* a-As37Te17Se46 (at.%): r2SCAN+rVV10 (remark: a learned potential made the glass) density d 4.71 g/cm^3
* rhombohedral Sr3ScCrO6 [R-3c, #167]: r2SCAN+U percentage lattice strain Δa/a at 1% volume dilatation 0.36, relative change in cell parameter c (%) for a relative volume change of 1% 0.27
* Na3Np2NbN6 [P-1]: DFT (r2SCAN) E_coh 5.00 eV per atom, ρ_calc 7.22 g/cm^3, E_form (SOC) -1.101 eV per atom
* hexagonal BaMgSn [P63/mmc, #194]: DFT (r2SCAN) atomic volume 35.4 Å³ per atom
* trigonal InYAl2N4 [P3m1, #156], +3% isotropic strain within the (0001) plane: PET-OMat-S (machine-learned potential) strain-induced change in total energy 15.88 meV per atom, average in-plane stress (σxx + σyy)/2 (tensile > 0) 5.768 GPa
* tetragonal Fr3PtH5 [P4/mbm, #127]: r2SCAN+rVV10 shifted to the HSE06 gap direct absorption onset at α = 1 μm⁻¹ 3.51 eV, theoretical E_onset − Eg 0.89 eV, direct absorption onset at α = 10 μm⁻¹ 3.92 eV, coefficient of direct absorption for 589 nm light 0.00 per μm, theoretical maximum power conversion efficiency of a 0.5 μm thick solar cell from direct absorption 1.3 %
* orthorhombic CdZn5O6 [Pmm2, #25]: DFT (r2SCAN) atomic volume 12.4 Å³ per atom
* tetragonal NiPtAuZn [P4/mmm, #123], (1,1) superlattice: DFT (r2SCAN) DOS within ~0.4 eV of EF 0.679 states/eV per atom, spin polarisation of the electronic states near the Fermi level -49.38 %, largest local spin magnetic moment μ_spin 0.584 μB
* orthorhombic TaNb2VN4 [Pmm2, #25], +1% isotropic strain within the (001) plane: PET-OMAD-S+D3(BJ) (machine-learned potential) lowest zone-centre optic mode frequency (negative when imaginary) 172.7 cm-1
* triclinic K2NaGeF8 [P-1, #2]: DFT (r2SCAN) magnetic moment 0.08 μ_B/atom
* tetragonal Ag3AsSe4 [I-42m, #121]: r2SCAN+rVV10 (remark: has imaginary modes; without LO-TO splitting) highest-frequency Γ mode without LO–TO splitting 257 cm-1
* ScHfTaO6 [P42nm]: DFT (r2SCAN) CBM effective mass 1.80 m_0
* Ca5Ge3O11 [P-1], holes: r2SCAN + spin-orbit coupling (remark: The holes are so heavy that they may hop rather than move in bands, which the calculation assumes) 900 K Seebeck coefficient when doped to 1e+18 carriers per cubic centimeter 800 uV/K, 900 K Seebeck coefficient when doped to 1e+19 carriers per cubic centimeter 602 uV/K, 900 K Seebeck coefficient when doped to 1e+20 carriers per cubic centimeter 404 uV/K, 900 K Seebeck coefficient when doped to 1e+21 carriers per cubic centimeter 208 uV/K
* tetragonal Y3CBi [P4/mbm, #127]: hybrid DFT (HSE06) (remark: doubtful: it includes the strain energy of another functional's geometry) formation energy -0.70 eV per atom
* trigonal BiGeTe3 [P-31m, #162], at a temperature of 600 K: r2SCAN+rVV10 a-axis phonon thermal conductivity κph 1.2 W/mK, lattice thermal conductivity along the b axis 1.2 W/mK, lattice thermal conductivity along the c axis 0.45 W/mK
* rhombohedral Hf2Ti3Pt [R-3m, #166]: MS-B86bl formation energy -0.47 eV per atom